When Sn23O44 (space group C2/m) is calculated with r²SCAN with independent particles and G0W0's gap, the polarization-dependent absorption edge shift is 0.61 eV, the ion-clamped dielectric constant within the independent-particle approximation (IPA) is 3.86, the theoretical maximum solar cell efficiency for a film 500 nm thick is 1.1 % and the α(589 nm) is 0.00 per μm.